Computed values

Calculations on Zr5Mn4In [P4/mmm] with r²SCAN yield a bulk modulus of 84 GPa.

Calculations on Dy2MgSi2 [P4/mbm] with r²SCAN yield a bulk modulus of 83 GPa.

Calculations on CaRh6As4 [P-6m2] with r²SCAN yield a bulk modulus of 186 GPa.

Calculations on Ti6C3O2 [C2/m] with MACE-MPA-0 (machine-learned potential) yield a bulk modulus of 209 GPa.

With EAM (force field), we obtain for Ag7Cu [Pmmm] a bulk modulus of 110 GPa.

With r2SCAN+rVV10, we obtain for Al3AsSe3 [Cm] a bulk modulus of 47 GPa.

Calculations on Ti3VC2Si2 [P3m1] with PBEsol yield a bulk modulus of 187 GPa.

With r2SCAN+rVV10, we obtain for C9H10O3 [P2_1] a bulk modulus of 12 GPa.